DFT results

r2SCAN meta-GGA run on Li₃NbO₄ (space group I4/mmm) finished: electron band mass = 0.54 m_0
r²SCAN+rVV10 shifted to the HSE06 gap run on Sb₅O₇I (space group P6̄2c) finished: long-wavelength refractive index = 2.21, electronic dielectric constant = 4.86, real refractive index (589 nm) = 2.31, long-wavelength birefringence = 0.006, birefringence value (Δn) at λ = 589 nm = 0.009, Abbe number (ν_d) = 16; vs experiment: Sb5O7I (2MA (beta), Pc): size of the birefringence 0.035 (at 632.8 nm, 298 K, in the a-c plane); Sb5O7I (2MC (alpha), P21/c): refractive index 2.25 (n1, first main vibration direction in the a-c plane)
r²SCAN+rVV10 and r²SCAN run on IOF3 (space group P212121) (remark: signs depend on the cell's orientation) finished: piezo constant e14 = -0.31 C/m2, piezo constant e25 = -0.16 C/m2, piezo constant e36 = -0.12 C/m2
r2SCAN meta-GGA run on Hf₂NiRuSb₂ (space group I4̄2d) finished: rms displacement of Hf along c at 298 K = 0.062 Å, √⟨u_⊥c²⟩ of Hf at 298 K = 0.062 Å, rms displacement of Ni along c at 298 K = 0.069 Å, √⟨u_⊥c²⟩ of Ni at 298 K = 0.068 Å, rms displacement of Ru along c at 298 K = 0.058 Å, √⟨u_⊥c²⟩ of Ru at 298 K = 0.058 Å
r²SCAN+rVV10 with HSE06 band edges run on BaAgScSe₃ (space group P2₁/m), Ba_Sc, at the chemical potential limit most favorable to the defect finished: formation energy (charge 0, Fermi level at VBM) = 1.96 eV, formation energy (charge -1, Fermi level at VBM) = 1.99 eV
r2SCAN meta-GGA run on Cd₂ZnSe₃, (110) surface slab, approximately 8 Å in thickness, {21-30}-oriented with respect to the parent hexagonal axes finished: calculated bandgap = 2.13 eV
TPSSh run on SiGe3O8 (space group P2/m) finished: calculated smallest valence-to-conduction band gap at the same k-point = 3.684 eV
PET-OMat-S (machine-learned potential) run on MoNi₂Ga (space group P4/mmm) finished: bulk modulus B = 190 GPa
r²SCAN+rVV10 run on AlF₃ (011̄2) grown on CdAs₂O₆ (101̄0) finished: interfacial work of separation = 1.34 J m-2, shortest nearest-neighbor distance across the interface = 1.87 Å, potential step due to the interface dipole = 1.50 eV
r2SCAN meta-GGA run on ScGeBiTe₄, isolated sheet finished: m_h* (harmonic average over directions) = 0.421 m_0
r2SCAN meta-GGA run on CrSnSe₃ (space group R3̄), Sn-119 Moessbauer spectrometry finished: isomeric shift of Sn referred to CaSnO₃ or SnO₂ = 2.92 mm/s, quadrupole splitting (QS) at the Sn site = -0.28 mm/s, tin electric field gradient (V_zz) = 3.37 ×10²¹ V/m², EFG asymmetry (Sn) = 0.00
r2SCAN meta-GGA run on Rh₈Zn₅B₄ (space group Cmmm) finished: boron electric field gradient (V_zz) = -0.25 ×10²¹ V/m², EFG asymmetry (B) = 0.52, magnitude of e²qQ/h at the B site = 0.250 MHz, frequency of the uppermost B NQR line = 0.131 MHz
HSE06+SOC run on Hf₂TiS₆ (space group C2/m), electrons in the conduction band finished: Seebeck coefficient (1e+18 cm⁻³ doping, 900 K) = -719 μV/K, Seebeck coefficient (1e+19 cm⁻³ doping, 900 K) = -553 μV/K, Seebeck coefficient (1e+20 cm⁻³ doping, 900 K) = -355 μV/K, Seebeck coefficient (1e+21 cm⁻³ doping, 900 K) = -163 μV/K
GGA-PBEsol run on Ta₅Fe (space group P4/mmm) finished: total magnetic moment per atom = 0.06 μB/atom
r2SCAN meta-GGA run on Ca₂Ni₃CuSn₄ (space group P4̄m2) finished: absorptive part of the interband relative permittivity at 3 eV = 8.1, absorptive part of the interband relative permittivity at 5 eV = 6.5
r2SCAN meta-GGA run on La₃Pt₂Cu₂Ge₄ (space group Immm) finished: absorptive part of the interband relative permittivity at 3 eV = 9.6, absorptive part of the interband relative permittivity at 5 eV = 8.5
GGA-PBEsol run on ScZn₂ (space group P6̄2m), Ti_Sc, 1 out of 9 finished: substitution energy = 0.65 eV
r²SCAN+rVV10 run on amorphous Sb40S32Se28 (remark: a learned potential made the glass; this method failed its lab check; its conductivities tend to be low) finished: k_AF (T = 100 K) = 0.155 W/m-K, k_AF (T = 150 K) = 0.169 W/m-K, k_AF (T = 200 K) = 0.175 W/m-K, k_AF (T = 250 K) = 0.179 W/m-K, k_AF (T = 400 K) = 0.183 W/m-K, k_AF (T = 500 K) = 0.184 W/m-K
SevenNet-0 (machine-learned potential) run on TaTi3Si2Ge2 (space group Pm) (remark: without LO-TO splitting) finished: top zone-centre optical mode = 338 1/cm
GGA-PBEsol run on Fe₅Al₆ (space group Immm), (010)-plane biaxial strain: -1% finished: lattice parameter a = 3.951 Å, unit-cell parameter b = 5.960 Å, lattice constant c = 11.71 Å, density = 5.312 g/cm³, average nearest-neighbor distance = 2.429 Å, d_min(Al–first shell) = 2.410 Å
r2SCAN meta-GGA run on AgZn2GaS4 (space group I-42m), (001) surface finished: γ_surf = 0.63 J m-2
r2SCAN meta-GGA run on K₂Cu₃(SeO₃)₄(011̄) surface (space group P1̄), O termination above Se finished: Δz of surface O (positive away from the slab center) = -0.40 Å
r2SCAN meta-GGA run on Na3Tm2ScSe6 (space group C2/m) (remark: 4f levels left out) finished: convex hull distance ΔE_hull = 3 meV/atom, density = 5.30 g/cm³
r²SCAN+rVV10 run on Ge–Te–Se glass (15 at.% Ge, 18 at.% Te and 67 at.% Se) (remark: a learned potential made the glass; this method failed its lab check; its conductivities tend to be low) finished: k_AF (T = 600 K) = 0.127 W/m-K
r2SCAN meta-GGA run on Ca₃MgAu₆Ge₄ (space group Imm2) finished: L* = 77, a* value = 0.00, b* (CIELAB color) = -3, C* value in CIELAB color space = 3
r²SCAN+rVV10 shifted to the HSE06 gap run on CaTc₂O₈ (space group P3̄m1) finished: photon energy hν at the 1 per micron onset of direct absorption = 4.61 eV, calculated E_onset − E_g = 0.06 eV, photon energy hν at the 10 per micron onset of direct absorption = 4.70 eV, direct optical absorption coefficient α at λ = 589 nm = 0.00 per μm, ideal PCE at 0.5 μm absorber thickness (direct transitions only) = 0.0 %
derived from AMSET without the carriers' screening of phonons (r²SCAN's bands fitted to HSE06's, with spin-orbit coupling), and from the phonons' Boltzmann equation (r²SCAN) run on Ag₂ZnSiTe₄ (space group I4̄), temperature: 300 finished: maximum p-type thermoelectric figure of merit at 600 K (κ_L scaled from 300 K) = 0.93
r²SCAN+U+rVV10 run on Tl₃MnIn₃Cl₈ (space group R3̄m) finished: magnitude of m_s(Mn) with SOC = 4.52 μ_B, total spin moment M_spin with spin–orbit coupling (SOC) = 5.00 μB per formula unit
HSE06 hybrid DFT run on HgRh2Se4 (space group Fd-3m), La on Hg's site (remark: further charges may be stable) finished: donor level (0/+1) above E_v = 0.94 eV, donor level (0/+1) below E_c = 0.01 eV
r²SCAN+rVV10 run on monolayer WSTe stacked on monolayer MoTeS (remark: unreliable, as it has next to no gap) finished: binding energy per unit area = 18.90 meV/Å², interlayer distance d = 3.603 Å, interface dipole barrier = -0.554 eV
r2SCAN meta-GGA run on Sc₃Zr₄N₈(2̄12) surface (space group P1̄) (remark: on (−212), next to N and Zr) finished: r²SCAN barrier height E_b for dissociative chemisorption of gaseous H₂ = 0.288 eV, r²SCAN barrier height ΔE‡ for dissociating adsorbed H₂ = 0.42 eV, H₂ dissociation TS energy (r2SCAN) = 0.29 eV, r2SCAN dissociative adsorption energy of H₂ (adjacent fragments) = -0.25 eV
r2SCAN meta-GGA run on Cs2SnO3 (space group Cmcm), (111) surface finished: γ_surf = 0.44 J m-2